First-principles data

| Crystal | Space group | Method | Remark | Result | experimental value |
|---|---|---|---|---|---|
| tetragonal LiAgZnGeTe₄ | #82 | r2SCAN | - | crystal density 5.283 g/cm3; average nearest-neighbour interatomic distance 2.658 Å; lattice parameter a 6.085 Å; average bond length from Li to its 4 closest atoms 2.706 Å; average bond length from Ag to its 4 closest atoms 2.767 Å | - |
| orthorhombic Th₂TiN₄ | #64 | r2SCAN | - | crystal density 9.69 g/cm3; decomposition energy ΔE_d (compound minus competing phases) -48 meV/atom; cohesive energy of the solid 6.95 eV per atom | - |
| K3Sb | P63/mmc | r²SCAN+rVV10 | - | crystal density 2.36 g/cm3; decomposition energy ΔE_d (compound minus competing phases) -67 meV/atom; cohesive energy of the solid 1.94 eV per atom | density 2.36 g/cm³ (hexagonal, X-ray density) |
| half-Heusler ZrPtSn | - | r2SCAN | - | crystal density 10.37 g/cm3; decomposition energy ΔE_d (compound minus competing phases) -267 meV/atom; cohesive energy of the solid 6.03 eV per atom | - |
| trigonal TiSnS₂Se₂ | #164 | r²SCAN+D3(BJ) | - | crystal density 4.732 g/cm3; average nearest-neighbour interatomic distance 2.566 Å; lattice parameter a 3.633 Å; cell parameter along the c axis 11.93 Å; ⟨d⟩ from the Sn site to its 6 NNs 2.659 Å | - |
| tetragonal Y₂CuZn | #123 | r2SCAN | - | crystal density 5.866 g/cm3; average nearest-neighbour interatomic distance 3.026 Å; lattice parameter a 3.494 Å; cell parameter along the c axis 7.113 Å; ⟨d⟩ from the Cu site to its 8 NNs 3.008 Å | - |
| glassy Sn₀.₅₈In₀.₃₁Ge₀.₁₁O₁.₈₄₅ | - | r²SCAN+rVV10 | a learned potential made the glass | volumetric mass density 6.44 g/cm3 | - |
| tetragonal Sr₂Cu₃ZnSb₄ | #115 | r2SCAN | - | crystal density 6.62 g/cm3 | - |
| tetragonal Rb₄MnSbCl₁₂ | #123 | r²SCAN+U+rVV10 | - | crystal density 3.18 g/cm3 | - |
| rhombohedral ZnMn₂N₃ | #160 | r2SCAN | - | crystal density 6.20 g/cm3; decomposition energy ΔE_d (compound minus competing phases) 46 meV/atom; cohesive energy of the solid 4.07 eV per atom; density of states at the Fermi energy 0.11 per eV per atom | - |
| glassy SiYOxNy (Si:Y = 64:36, O:N = 93:7) | - | a learned potential | - | density (d) 3.412 g/cm3; total atom concentration 72.813 atoms/nm³; cation coordination number (average) 4.890 | - |
| triclinic LaNbV₂Se₅ | #1 | r²SCAN+rVV10 | - | crystal density 6.21 g/cm3; decomposition energy ΔE_d (compound minus competing phases) 106 meV/atom; cohesive energy of the solid 5.15 eV per atom | - |
| orthorhombic Ca₃AlSb₃ | #62 | r2SCAN | - | crystal density 4.09 g/cm3; decomposition energy ΔE_d (compound minus competing phases) -15 meV/atom; cohesive energy of the solid 3.52 eV per atom | density 4.14 g/cm³ (theoretical density from unit cell) |
| hexagonal Na₃Li₂Ge₃ | #193 | r2SCAN | - | crystal density 3.06 g/cm3; decomposition energy ΔE_d (compound minus competing phases) 160 meV/atom; cohesive energy of the solid 2.36 eV per atom; density of states at the Fermi energy 0.44 per eV per atom | - |
| glassy Ta₀.₄₂Hf₀.₃₇Si₀.₂₁O₂.₂₁ | - | r²SCAN+rVV10 | a learned potential made the glass | mass per unit volume 6.968 g/cm3; Young's modulus 92.908 GPa; avg. CN of cations 5.419; mean bond length 1.958 Å; formation energy -3.230 eV per atom | - |
| Co3Ge | Fm-3m | r2SCAN | - | crystal density 9.19 g/cm3; cohesive energy of the solid 4.51 eV per atom; density of states at the Fermi energy 0.73 per eV per atom | - |
| hexagonal Sr₆CuAg₅Zn₆ | #189 | r2SCAN | - | crystal density 5.771 g/cm3; average nearest-neighbour interatomic distance 2.913 Å; lattice parameter a 7.579 Å; cell parameter along the c axis 8.796 Å; average bond length from Ag to its 9 closest atoms 3.099 Å; average bond length from Cu to its 9 closest atoms 2.800 Å | - |
| tetragonal PbZrO₄ | #88 | r²SCAN+rVV10 | - | crystal density 8.31 g/cm3; decomposition energy ΔE_d (compound minus competing phases) 38 meV/atom; cohesive energy of the solid 5.76 eV per atom | - |
| In2TeSe | P-6m2 | r²SCAN+rVV10 | - | crystal density 5.58 g/cm3; decomposition energy ΔE_d (compound minus competing phases) 19 meV/atom; cohesive energy of the solid 3.15 eV per atom | - |
| Sc3TaFe8 | P-4m2 | r2SCAN | - | crystal density 7.42 g/cm3; decomposition energy ΔE_d (compound minus competing phases) -15 meV/atom; cohesive energy of the solid 4.94 eV per atom; density of states at the Fermi energy 0.35 per eV per atom | - |
| monoclinic BaRh₃Sb₂ | #12 | r2SCAN | - | crystal density 8.99 g/cm3; decomposition energy ΔE_d (compound minus competing phases) 70 meV/atom; cohesive energy of the solid 4.52 eV per atom; density of states at the Fermi energy 0.54 per eV per atom | - |
| Cu2MnIn2V4O16 | C2/m | r²SCAN+U | - | crystal density 4.78 g/cm3; decomposition energy ΔE_d (compound minus competing phases) 64 meV/atom | - |
| tetragonal LaNi₂Sn₂ | #129 | r2SCAN | - | crystal density 8.07 g/cm3; decomposition energy ΔE_d (compound minus competing phases) -14 meV/atom; cohesive energy of the solid 4.53 eV per atom; density of states at the Fermi energy 0.63 per eV per atom | - |
| rhombohedral Fe₉Si | #166 | r2SCAN | - | crystal density 7.66 g/cm3; decomposition energy ΔE_d (compound minus competing phases) 4 meV/atom; cohesive energy of the solid 4.77 eV per atom; density of states at the Fermi energy 0.52 per eV per atom | Fe0.9Si0.1 (disordered bcc solid solution, Im-3m): density 7.55 g/cm³ (298 K, approximate value) |
| orthorhombic Ag₂(BF₄)F₂ | #26 | r2SCAN | - | crystal density 4.25 g/cm3 | - |
| orthorhombic Y₂GaP₃ | #31 | r²SCAN+rVV10 | - | crystal density 4.27 g/cm3; decomposition energy ΔE_d (compound minus competing phases) 48 meV/atom; cohesive energy of the solid 5.11 eV per atom; density of states at the Fermi energy 0.05 per eV per atom | - |
| trigonal Pt₂Nb₁₁N₁₀ | #156 | r2SCAN | - | crystal density 9.54 g/cm3; decomposition energy ΔE_d (compound minus competing phases) 129 meV/atom; cohesive energy of the solid 6.77 eV per atom; density of states at the Fermi energy 0.24 per eV per atom | - |
| monoclinic FeSi₂O₆ | #15 | r²SCAN+U | - | crystal density 3.12 g/cm3; decomposition energy ΔE_d (compound minus competing phases) 89 meV/atom | - |
| monoclinic Mg₃MoN₄ | #11 | r2SCAN | - | crystal density 3.82 g/cm3; decomposition energy ΔE_d (compound minus competing phases) 37 meV/atom; cohesive energy of the solid 4.70 eV per atom | - |
| orthorhombic CaDy₃Ni₆P₆O₂ | #51 | r2SCAN | - | crystal density 7.09 g/cm3; decomposition energy ΔE_d (compound minus competing phases) 17 meV/atom; density of states at the Fermi energy 0.41 per eV per atom | - |
| rhombohedral ScZnPO | #166 | r2SCAN | - | crystal density 4.46 g/cm3; decomposition energy ΔE_d (compound minus competing phases) 93 meV/atom; cohesive energy of the solid 4.84 eV per atom | - |
| monoclinic Pb₂TmSbO₆ | #15 | r2SCAN | - | crystal density 9.41 g/cm3; decomposition energy ΔE_d (compound minus competing phases) 18 meV/atom | - |